formula  case  functional  HSE06 depth of the valence band maximum below the vacuum level [eV]  E_vac − EC (HSE06) [eV]
Heusler Fe2TiSi  (110) facet  HSE06, as a correction to r²SCAN+rVV10  4.67  2.74